DFT results

crystal; symmetry; theory; result
CrBa₂F₆; P2₁/c; r2SCAN+U; electron mass (along c) 40 m_e
PuAgKCl₅; C2/c; r2SCAN+U; "energy above hull 53 meV/atom; density 3.73 g/cm³"
AlFe₅B₂; I4/mcm; r2SCAN meta-GGA; "shear modulus 110 GPa; Young's modulus 272 GPa"
Hg₄SSe₃; P3m1; DFT (PBEsol); "shear modulus (Hill average) 14.16 GPa; Young's modulus (Hill average) 38.97 GPa; elastic constant C11 72.44 GPa; elastic constant C12 46.31 GPa; elastic constant C13 37.90 GPa; elastic constant C33 85.03 GPa"